Calculated properties

[DFT (PBE)] Ge2Sn (P3m1): volume of the unit cell (12 atoms) = 334.5 Å³
[DFT (r2SCAN)] Sc4Ir3Hg2 (Cmmm): volume of the unit cell (Z = 2) = 336.4 Å³
[hybrid DFT (HSE06)] HgAsO3 (P-31m): volume of the unit cell = 156.7 Å³, number of formula units Z = 2, volume per atom = 15.67 Å³
[PET-OMAD-S (machine-learned potential)] Sr2Se3 (P-1): volume of the unit cell = 145.6 Å³, number of formula units Z = 1
[DFT (r2SCAN)] GdMnON (P4/nmm): volume of the unit cell = 118.6 Å³, number of formula units Z = 2
[DFT (r2SCAN)] Ca3Si4 (P6_3/m): volume of the unit cell = 937.9 Å³, number of formula units Z = 6
[r²SCAN+rVV10] TaO2(ClO2) (P2): volume of the unit cell = 89.46 Å³, number of formula units Z = 1, volume per atom = 14.91 Å³
[PET-MAD-S 1.6 (machine-learned potential)] Sc6PtAuIn4 (I4/mmm): volume of the unit cell (24 atoms) = 507.5 Å³
[SevenNet-l3i5+D3(BJ) (machine-learned potential)] RbAlO2 (Pna21) (remark: doubtful): volume of the unit cell = 249.2 Å³, number of formula units Z = 4
[DFT (PBE)] Ta2W8Al5 (Cmmm): volume of the unit cell (Z = 2) = 472.2 Å³
[DFT (PBEsol)] CSi3 (P-4m2): volume of the unit cell = 58.20 Å³, number of formula units Z = 1
[DFT (r2SCAN)] W4FeCoB4 (P4/m): volume of the unit cell (10 atoms) = 103.8 Å³
[DFT (PBEsol)] Fe2Zn2OSe3 (C222): volume of the unit cell = 288.8 Å³, number of formula units Z = 2
[DFT (PBEsol)] antiperovskite Sc3AlC (Pm-3m): volume of the unit cell = 89.39 Å³, number of formula units Z = 1, volume per atom = 17.88 Å³
[MACE-MPA-0 (machine-learned potential)] ScPb2NbO6 (Amm2): volume of the unit cell (20 atoms) = 290.8 Å³
[DFT (PBE)] ReTeMoO9 (Amm2): volume of the unit cell (Z = 2) = 379.8 Å³
[r²SCAN+U] V3O2(BO3) (P2_12_12): volume of the unit cell (Z = 4) = 355.7 Å³, volume per atom = 9.880 Å³
[DFT (r2SCAN)] SrGa2Si2 (P-3m1): volume of the unit cell (Z = 1) = 112.2 Å³
[DFT (r2SCAN)] LaThCN (P4/nmm): volume of the unit cell = 151.5 Å³, number of formula units Z = 2
[PET-OMat-S (machine-learned potential)] CoMnO2 (R-3m): volume of the unit cell (hexagonal axes, Z = 3) = 127.9 Å³
[DFT (PBEsol)] Ba4Zn6TlGaSn8 (I-42m): volume of the unit cell = 1028 Å³, number of formula units Z = 2
[hybrid DFT (HSE06)] Y3Ni4Ge4 (Immm): volume of the unit cell = 365.8 Å³, number of formula units Z = 2
[DFT (r2SCAN)] Ti4SnPN2 (P-6m2): volume of the unit cell = 106.0 Å³, number of atoms in the cell = 8
[DFT (r2SCAN)] MgV2B6 (P6/mmm): volume of the unit cell (9 atoms) = 75.06 Å³, volume per atom = 8.340 Å³